First-principles data

| compound | symmetry | system | functional | remark | result |
|---|---|---|---|---|---|
| Rb2AuNbS4 | Fddd | - | r2SCAN+rVV10 | - | electron effective mass along [010] 1.2 mₑ; electron effective mass me* along the a direction 2.0 mₑ; c-axis electron effective mass 2.1 mₑ |
| Tl3PO4 | P63, #173 | - | r²SCAN | - | clamped-ion dielectric permittivity ε(∞) 4.26; ionic contribution to the dielectric constant 8.67; refractive index 2.06; Δn 0.056; reflectivity below the band gap 0.121; optical polarizability 19.9 Å³ per formula unit |
| CeNiBeP2 | I-4m2 | - | HSE06 | - | largest sphere-integrated Ce moment magnitude 0.98 μ_B |
| ScAgSe2 | R3m, #160 | -1.5% uniaxial strain along [0001] | r²SCAN | without LO-TO splitting | highest Γ-point phonon frequency 279 cm-1 |
| SrO | Pm-3m, #221 | - | r²SCAN | - | total magnetic moment per atom 0.00 μB per atom |
| ordered SnSe0.25Te0.75 | R-3m, #166 | - | r²SCAN | - | lowest ω_opt(Γ) (< 0 if imaginary) -49.95 cm-1 |
| SrCuCrS3 | P21/m, #11 | at 300 K | r²SCAN | - | median vg (heat carriers, highest-κ direction) 2.0 km s⁻¹; median lifetime of phonons carrying heat along the best-conducting direction 7.6 ps |
| NaPb2PuBr8 | P-1, #2 | - | r2SCAN+rVV10 shifted to the HSE06 gap | - | refractive index n at 37° from [010] (λ = 589 nm) 1.92; n (λ = 589 nm, E at 37° to a) 1.93; refractive index nc at 589 nm 1.94 |